Calculations on the (011) Hf₃BN₂ surface in Immm, No. 71 (terminated by half a layer of Hf over N, Hf and B) with r2SCAN yield a displacement of surface hafnium atoms away from the middle of the slab of -0.17 angstrom.